Computed values

[DFT-r2SCAN] YPS (Pnma), at 300 K: median group velocity of heat-carrying phonons along the direction of highest thermal conductivity = 2.2 km s⁻¹, median lifetime of heat-carrying phonons along the direction of highest thermal conductivity = 7.2 ps
[DFT-r2SCAN] Ba2CaTaO6 (C2/m): Ba 5d contribution to N(EF) in states per eV per Ba atom = 0.064, Ca 3d contribution to N(EF) in states per eV per Ca atom = 0.023, Ta 5d contribution to N(EF) in states per eV per Ta atom = 0.010, O 2p contribution to N(EF) in states per eV per O atom = 0.90
[r²SCAN+rVV10] Li2CuSb (F-43m): maximum directional lattice thermal conductivity at 300 K from the Boltzmann transport equation with r2SCAN = 4.44 W/mK
[DFT-PBEsol] Mg2Cd2SSe3 (P3m1), under biaxial strain of -1% in the (11-20) plane: strain energy per atom = 1.082 meV/atom, mean in-plane normal stress in the tension-positive convention = -0.651 GPa
[r²SCAN with HSE06 band edges] SrY2O4 (Pnma), N on O's site, site 4c at 0.29 0.25 0.82 (remark: further charges may be stable): no-phonon line energy for electron trapping by the defect in charge state 0 = 3.15 eV
[DFT-r2SCAN] Mg2ZnF6 (Pnnm): magnitude of e²qQ/h at the Zn site = 9.62 MHz, Zn NQR frequency ν_NQR (highest line) = 2.67 MHz
[DFT (LDA)] Pt5Au (P4/mmm) (remark: without LO-TO splitting): highest phonon wavenumber at q = 0 (without LO–TO splitting) = 200 cm^-1
[HSE06+D3(BJ)] Al4Se3S3 (Cm), +1% uniaxial deformation along [001]: lowest Γ-point phonon frequency excluding acoustic modes (imaginary reported as negative) = 55.21 cm^-1
[r²SCAN+rVV10 with HSE06 band edges] Mg2Ga2SeS4 (P-3m1), Al on Mg's site: charge-state transition level (+/0) referenced to the VBM = 1.31 eV, charge-state transition level (+/0) under the CBM = 0.03 eV
[r²SCAN+rVV10] C10H20N2O2 (P-1): closest H–N contact distance = 1.02 Å, closest C–H contact distance = 1.09 Å, closest C–O contact distance = 1.23 Å
[HSE06 with spin–orbit coupling] Ba2CaSnTe4 (P2/m), positive charge carriers (holes): Seebeck coefficient S at T = 300 K and doping concentration 1e+18 cm⁻³ = 506 μV K⁻¹, Seebeck coefficient S at T = 300 K and doping concentration 1e+19 cm⁻³ = 319 μV K⁻¹, Seebeck coefficient S at T = 300 K and doping concentration 1e+20 cm⁻³ = 195 μV K⁻¹, Seebeck coefficient S at T = 300 K and doping concentration 1e+21 cm⁻³ = 85 μV K⁻¹
[PET-MAD-S 1.6 (machine-learned potential)] Mg3Hf4Zr2 (P-1), at a pressure of 4 GPa: lowest Γ-point phonon frequency excluding acoustic modes (imaginary reported as negative) = 75.02 cm^-1
[r²SCAN+D3(BJ)-ATM] (100) BaRhGe3 surface (I4mm), thickness t = 11.3 Å: surface energy γ = 0.97 J/m^2
[r²SCAN with HSE06 band edges] Cr3Rh on amorphous ZrO2 (remark: a learned potential made the glass; doubtful): φBp = 3.69 eV
[DFT-r2SCAN] Rb2CdThSe4 (P2/m): computed band gap = 1.97 eV
[DFT-HSE06] wurtz-stannite Cu2HgSiS4, nickel-on-copper substitution: charge-state transition level (+/0) referenced to the VBM = 0.58 eV, charge-state transition level (+/0) under the CBM = 1.06 eV
[r²SCAN+rVV10] Ir(001) on B-ended VB2(0001) (aluminium diboride structure): work of separation (WoS) = 5.31 J/m^2, work of adhesion (capped at twice the metal surface energy) = 5.31 J/m^2, contact angle θ = 60 °, interfacial distance = 1.90 Å
[DFT-HSE06] MgO (P3m1), +3.6% shear strain between [1-100] and [11-20]: computed band gap = 5.21 eV [experimental value: unstrained MgO (Fm-3m): band gap 7.6 eV]
[r²SCAN with HSE06 band edges] H-type La2Si2O7 (P-1), zirconium-on-lanthanum substitution, Wyck. 2i, x/a = 0.24, y/b = 0.72, z/c = 0.35 (remark: further charges may be stable): emission bandwidth at 300 K for hole capture by a center of charge 0 = 0.73 eV
[DD-RSH-CAM] gamma-Si3N4, under biaxial strain of -1.5% in the (111) plane: strong optical absorption onset E_onset at 10 μm⁻¹ = 8.050 eV, reflectance at 589 nm = 12.52 %, refractive index at 589 nm = 2.095, imaginary refractive index (589 nm) = 0.000, refractive index at 193 nm = 2.376, imaginary refractive index (193 nm) = 0.010 [experimental value: unstrained Si3N4 (amorphous): refractive index 2 (transparent range)]
[DFT-r2SCAN] Pb2BiAlS5 (Cmc21): Al 3p electron count per atom (filled states) = 1.6, S 3p electron count per atom (filled states) = 4.7, DOS-weighted average of E − E_VBM over occupied S 3p states = -2.25 eV
[r²SCAN+U and HSE06] Sr3CuMnO6 (C2/c): electronic part of the relative permittivity (εel) = 4.25, ε_ionic = 8.31, refraction index = 2.06, refractive index anisotropy (Δn) = 0.201, normal-incidence reflectivity from ε∞ = 0.120, electronic polarizability = 18.0 Å³ per formula unit
[DFT-r2SCAN] SrPd2Al2 (P4/nmm): reflectance at a wavelength of 450 nm = 60 %, reflectance at a wavelength of 550 nm = 73 %, reflectance at a wavelength of 633 nm = 69 %, reflectance at a wavelength of 650 nm = 70 %
[r²SCAN+U] BiCuTeO6 (P42nm): computed band gap including spin-orbit coupling = 0.00 eV